DFT results

formula & space group & method & remark & result \\
\hline
orthorhombic Ni3 Se4 Tl2 & Fmmm, No. 69 & SevenNet-0 (machine-learned potential) & doubtful: it relaxed to a cell whose proportions differ from the given one's by over 8% & cell volume V (36 atoms) 788.7 Å³; volume per atom 21.91 Å³ \\
Th2AsI2 & R-3m & r²SCAN+rVV10 & - & cell volume V (hexagonal axes) 507.8 Å³; number of formula units Z 3; volume per atom 33.85 Å³ \\
Ge4S2TeSe & Pm & r²SCAN+rVV10 & - & cell volume V (8 atoms) 188.9 Å³; volume per atom 23.62 Å³ \\
tetragonal Co1 Cu1 Ni6 & P4/mmm, No. 123 & DFT (PBEsol) & - & cell volume V 83.85 Å³; number of atoms in the cell 8 \\
monoclinic Au2 S2 Si1 Te2 Zn1 & C2, No. 5 & vdW-DF-C09 & - & cell volume V 408.0 Å³; number of atoms in the cell 16; volume per atom 25.50 Å³ \\
orthorhombic Al3 Mo1 & Immm, No. 71 & DFT (r2SCAN) & - & cell volume V 119.8 Å³; number of atoms in the cell 8 \\
Au4In4TeSe7 & Pm & MACE-MPA-0+D3(BJ) (machine-learned potential) & - & cell volume V 460.9 Å³; number of atoms in the cell 16 \\
MgZn2Al3 & P2/m & DFT (r2SCAN) & - & cell volume V 98.12 Å³; number of formula units Z 1 \\